{"formula": "InAlSb2", "sg": "P-4m2", "xc": "r2SCAN+rVV10", "rms displacement along one axis at 0 K (In) [Å]": 0.043, "rms displacement along one axis at 0 K (Al) [Å]": 0.055, "rms displacement along one axis at 0 K (Sb) [Å]": 0.040}
{"formula": "CdGaSbS", "sg": "R3m", "case": "-2.4% equibiaxial strain in (11-20)", "xc": "hybrid DFT (HSE06)", "lattice constant a [Å]": 4.209, "lattice constant c [Å]": 20.27, "density [g/cm³]": 5.276, "mean distance to the nearest neighbour [Å]": 2.448, "shortest distance from Ga to its first shell of neighbours [Å]": 2.313, "longest distance from Ga to its first shell of neighbours [Å]": 2.610}
{"formula": "MnFe4Al3", "sg": "P4/mmm", "xc": "PBEsol+DMFT", "largest lasting moment of a d shell in the paramagnet [μB]": 1.740, "largest instantaneous moment of a d shell [μB]": 2.518, "mass enhancement of the quasiparticles": 2.456}
{"formula": "In4AlSb5", "sg": "I-4m2", "xc": "MACE-MPA-0+D3(BJ) (machine-learned potential)", "formation energy [eV/atom]": -0.05}
{"formula": "cubic sodium aluminum hexahydride", "xc": "DFT (r2SCAN)", "shear modulus [GPa]": 16.2, "Young's modulus [GPa]": 41.6, "Poisson ratio": 0.29, "density [g/cm³]": 1.49, "hydrostatic bulk modulus [GPa]": 32.4, "universal anisotropy index": 0.67, "experiment": "Na3AlH6 (P21/c): density = 1.455 g/cm³"}
{"formula": "C6H18CoHgN4S5Sb2", "sg": "P-1", "xc": "r2SCAN+rVV10", "mean Bader charge (S) [e]": -0.86}
{"formula": "Sc5CoRh4", "sg": "P4/mmm", "xc": "DFT (r2SCAN)", "states at the Fermi level [per eV per atom]": 0.26}
{"formula": "NaV2O5", "sg": "Pmmn", "xc": "r2SCAN+U shifted to the HSE06 gap", "refractive index at 589 nm (along a)": 2.24, "refractive index at 589 nm (along b)": 0.00, "refractive index at 589 nm (along c)": 2.26}
{"formula": "Ni3PtO", "sg": "Pm-3m", "xc": "r2SCAN with spin–orbit coupling", "magnetic anisotropy constant [MJ/m³]": -3.93, "magnetic anisotropy energy [meV per magnetic atom]": -0.46, "spin magnetisation [T]": 0.21}
{"formula": "Zn2Sn2Sb3N", "sg": "C2", "xc": "DFT (r2SCAN)", "bulk modulus [GPa]": 60}
{"formula": "Sr2PbS4", "sg": "P21/m", "case": "on the lattice of Sr2GeS4", "xc": "DFT (r2SCAN)", "remark": "without LO-TO splitting", "highest zone-center phonon frequency [cm-1]": 368}
{"formula": "CuMg14ZnO16", "sg": "Pmmm", "xc": "DFT (r2SCAN)", "remark": "has imaginary modes; without LO-TO splitting", "highest zone-center phonon frequency [cm-1]": 626}
{"formula": "Gd2Au5Al10Si2", "sg": "I4/mmm", "xc": "DFT (r2SCAN)", "log moment slope with log volume": 0.04, "hydrostatic bulk modulus [GPa]": 112}
{"formula": "monoclinic silver thiocyanate", "case": "(11-1)-oriented surface, S-terminated, with AgC beneath", "xc": "DFT (r2SCAN)", "outer atoms move out from slab middle (S) [Å]": -0.05}
{"formula": "Zr8Zn", "sg": "I4/mmm", "xc": "DFT (r2SCAN)", "width of hyperbolic range [eV]": 0.00, "mean interband ε2 from 800 to 2500 nm": 57}
{"formula": "cubic perovskite TlNiF3", "sg": "Pm-3m", "case": "+1% biaxial strain in the (110) plane", "xc": "DFT (PBEsol)", "calculated band gap [eV]": 1.04}
{"formula": "Y2ScRhAl3Ge2", "sg": "Amm2", "xc": "DFT (r2SCAN)", "shear modulus [GPa]": 75.9, "Young's modulus [GPa]": 183, "Poisson ratio": 0.21, "density [g/cm³]": 5.39, "hydrostatic bulk modulus [GPa]": 103, "universal anisotropy index": 0.29}
{"formula": "Ni3Pd3S8", "sg": "R-3m", "xc": "DFT (r2SCAN)", "shear modulus [GPa]": 30.8, "Young's modulus [GPa]": 85.0, "Poisson ratio": 0.38, "density [g/cm³]": 5.40, "hydrostatic bulk modulus [GPa]": 115, "universal anisotropy index": 0.06}
{"formula": "Rh2InSi2", "sg": "I4/mmm", "xc": "DFT (r2SCAN)", "mean Bader basin volume (Rh) [Å³]": 19.8, "mean Bader basin volume (In) [Å³]": 18.4, "mean Bader basin volume (Si) [Å³]": 10.1}
{"formula": "RbNaMgBr2Cl2", "sg": "P21/c", "xc": "DFT (r2SCAN)", "volume [Å³/atom]": 27.5}
{"formula": "Hf2Nb2Rh", "sg": "I4/mmm", "xc": "DFT (r2SCAN)", "states at Fermi level with spin-orbit coupling [per eV per atom]": 0.95, "cohesive energy with spin-orbit coupling [eV/atom]": 6.41}
{"formula": "Y2RhAu3Ga4", "sg": "P-4m2", "xc": "DFT (r2SCAN)", "resistivity times mean free path along worst axis [×10⁻¹⁶ Ω m²]": 17.1}
{"formula": "barium orthogermanate", "sg": "Pnma", "xc": "DFT (r2SCAN)", "electrons per atom (filled shells, Ba 5p)": 5.9, "band centre from the valence band top (filled shells, Ba 5p) [eV]": -10.42, "electrons per atom (filled shells, Ge 4s)": 0.5, "band centre from the valence band top (filled shells, Ge 4s) [eV]": -5.79, "electrons per atom (filled shells, Ge 4p)": 1.0, "band centre from the valence band top (filled shells, Ge 4p) [eV]": -2.98}
{"formula": "YMn2Ga4", "sg": "I4/mmm", "xc": "DFT (r2SCAN)", "electrons per atom (filled shells, Ga 4p)": 2.3, "band centre from the Fermi level (filled shells, Ga 4p) [eV]": -3.61}
{"formula": "Sc2IrAgC", "sg": "P4/mmm", "xc": "DFT (r2SCAN)", "remark": "metallic, and in good metals electrons carry most of the heat", "bulk over shear modulus": 1.85, "longitudinal sound speed [km/s]": 5.50, "transverse sound speed [km/s]": 3.08, "mean sound speed [km/s]": 3.43, "Debye temperature [K]": 402, "minimum lattice thermal conductivity [W/(m K)]": 1.0}
{"formula": "CaRh2P2", "sg": "I4/mmm", "xc": "DFT (r2SCAN)", "phonon-limited resistivity at 300 K [μΩ cm]": 63.0}
{"formula": "CoPd", "sg": "Cmcm", "xc": "DFT (r2SCAN)", "nearest neighbours (Co–Co) [Å]": 2.37, "nearest neighbours (Co–Pd) [Å]": 2.59}
{"formula": "Mo2CrSi", "sg": "P42/mmc", "xc": "DFT (r2SCAN)", "absorption of a small sphere in water (400 to 700 nm) [μm²/μm³]": 9.7, "absorption of a small sphere in water (700 to 1350 nm) [μm²/μm³]": 3.9}
{"formula": "Rb3Nb2AsSe11", "sg": "Cc", "xc": "rev-vdW-DF2", "formation energy [eV/atom]": -0.74}
{"formula": "SrLaCuTe2S", "sg": "Cmcm", "case": "electrons", "xc": "HSE06 with spin–orbit coupling", "Seebeck coefficient at 300 K (doping 1e+18 per cm³) [μV/K]": -409, "Seebeck coefficient at 300 K (doping 1e+19 per cm³) [μV/K]": -218, "Seebeck coefficient at 300 K (doping 1e+20 per cm³) [μV/K]": -70}
{"formula": "SrCuIn2Ge", "sg": "I4mm", "xc": "SevenNet-l3i5 (machine-learned potential)", "elastic constant C44 [GPa]": 10.00, "Poisson's ratio (Hill average)": 0.376, "longitudinal speed of sound in a polycrystal [km/s]": 3.175, "transverse speed of sound in a polycrystal [km/s]": 1.415, "elastic Debye temperature [K]": 166.1}
{"formula": "C13H10Cl2N2PtS", "sg": "P-1", "xc": "r2SCAN+rVV10", "energy above hull [meV/atom]": 338, "cohesive energy [eV/atom]": 5.01, "density [g/cm³]": 2.50, "formation energy with spin-orbit coupling [eV/atom]": -0.011}